Computed values

| Crystal | Symmetry | Method | Result |
|---|---|---|---|
| ordered Sr0.25Ca0.75S | Cmmm | r²SCAN | dimensionless Fröhlich hole–phonon coupling constant 2.11; binding energy of the hole polaron 88 meV; hole-polaron mass m_pol 1.3 m_0; mean longitudinal optical phonon energy 41 meV |
| Sb3ScTe6 | R-3m | r2SCAN+rVV10 and r2SCAN | dimensionless Fröhlich hole–phonon coupling constant 0.573; binding energy of the hole polaron 9.0 meV; hole-polaron mass m_pol 0.51 m_0; mean longitudinal optical phonon energy 16 meV |
| Ba2Pd(PO4)2 | C2/m | r²SCAN | dimensionless Fröhlich hole–phonon coupling constant 10.4; mean longitudinal optical phonon energy 46 meV |
| AgO7Se2Ta | Cmcm | r2SCAN+rVV10 and r2SCAN | dimensionless Fröhlich hole–phonon coupling constant 8.36; mean longitudinal optical phonon energy 56 meV |
| BGaO4Sn | Pnma | r²SCAN | dimensionless Fröhlich hole–phonon coupling constant 3.56; binding energy of the hole polaron 226 meV; hole-polaron mass m_pol 4.5 m_0; mean longitudinal optical phonon energy 60 meV |
| As4BeSi2Zn | I-4 | r²SCAN | dimensionless Fröhlich hole–phonon coupling constant 0.131; binding energy of the hole polaron 5.8 meV; mean longitudinal optical phonon energy 45 meV |
| BiHf2InNi2 | I-42d | r²SCAN | dimensionless Fröhlich hole–phonon coupling constant 0.205; binding energy of the hole polaron 5.9 meV; hole-polaron mass m_pol 0.81 m_0; mean longitudinal optical phonon energy 29 meV |
| Bi2MgSr2 | Cmc2_1 | r2SCAN+rVV10 and r2SCAN | dimensionless Fröhlich hole–phonon coupling constant 0.731; binding energy of the hole polaron 13 meV; mean longitudinal optical phonon energy 18 meV |
| As2BaSrZn | Cmc2_1 | r2SCAN+rVV10 and r2SCAN | dimensionless Fröhlich hole–phonon coupling constant 0.753; binding energy of the hole polaron 17 meV; hole-polaron mass m_pol 0.37 m_0; mean longitudinal optical phonon energy 22 meV |
| MoS6W2 | P-6m2 | r2SCAN+rVV10 and r2SCAN | dimensionless Fröhlich hole–phonon coupling constant 0.005; binding energy of the hole polaron 0.26 meV; hole-polaron mass m_pol 0.75 m_0 |